First-principles data

formula  symmetry  method  result
Ge3Te2Se  P3m1, trigonal  r²SCANh  volume of the conventional unit cell (6 atoms) 160.6 Å³
YScIn2N4  P-42m, tetragonal  PET-MAD-S 1.6 (machine-learned potential)  cell volume (8 atoms) 128.2 Å³; volume per atom 16.03 Å³